Simulation summary

Sn3Si [P-4m2] / GFN1-xTB (tight binding) / unit-cell volume: 122.5 Å³ / number of formula units Z: 1
Y2Sc3InP6 [Cm] / PBE / unit-cell volume: 495.4 Å³ / number of atoms in the cell: 24 / volume per atom: 20.64 Å³
ZnCd3As4P4 [P1] / LDA / unit-cell volume: 260.0 Å³ / number of atoms in the cell: 12
InAlPAs [P3m1] / LDA / unit-cell volume: 94.30 Å³ / number of formula units Z: 1 / volume per atom: 23.58 Å³
Janus SnSSe / PET-MAD-S 1.6+D3(BJ) (machine-learned potential) / unit-cell volume (3 atoms): 73.18 Å³
LuSi3O [P-3m1] / r2SCAN+rVV10 / unit-cell volume: 352.6 Å³ / number of atoms in the cell: 20
rocksalt potassium bromide [Fm-3m] / PET-OMat-S+D3(BJ) (machine-learned potential) / unit-cell volume (Z = 4): 283.5 Å³
MoTa2W3 [Amm2] / EAM (force field) / unit-cell volume: 197.2 Å³ / number of formula units Z: 2
NbSiO4 [I4_1/amd] / r2SCAN / unit-cell volume (Z = 4): 256.3 Å³
La4Y2Ge3Se3 [C2/m] / PET-OMAD-S (machine-learned potential) / unit-cell volume: 658.8 Å³ / number of formula units Z: 2
CaLaSi2 [Pmc2_1] / MACE-MPA-0 (machine-learned potential) / unit-cell volume (8 atoms): 196.2 Å³
IrCuAl2 [Cmme] / PET-OMAD-S (machine-learned potential) / unit-cell volume: 211.7 Å³ / number of atoms in the cell: 16